Computed values

We ran r²SCAN on Ag3Ga2AlSe6 (silver gallium aluminum selenide) (I-4) and found that its highest phonon frequency is 364 cm-1, its highest longitudinal phonon frequency at gamma is 363 cm-1, its mean phonon frequency is 149 cm-1, its Debye temperature of the mean phonon frequency is 285 K, its widest phonon gap is 78 cm-1 and its zero point energy is 27.6 meV/atom.
We ran r²SCAN on Ta5Ga3 (I4/mcm) and found that its highest phonon frequency is 297 cm-1, its mean phonon frequency is 157 cm-1, its Debye temperature of the mean phonon frequency is 301 K, its widest phonon gap is 0 cm-1, its zero point energy is 29.1 meV/atom and its isochoric specific heat at 298 K is 0.170 J/(g K).
We ran r²SCAN on Ba2BiZrO6 (barium bismuth zirconium oxide) (P-1) (remark: has imaginary modes; may be too low, without LO-TO splitting) and found that its highest phonon frequency is 712 cm-1.
When K2CuNbS4 (potassium copper niobium sulfide) (Fddd) is calculated with r2SCAN+rVV10, the highest phonon frequency is 465 cm-1, the highest longitudinal phonon frequency at gamma is 463 cm-1, the mean phonon frequency is 185 cm-1, the Debye temperature of the mean phonon frequency is 355 K, the widest phonon gap is 147 cm-1 and the zero point energy is 34.5 meV/atom.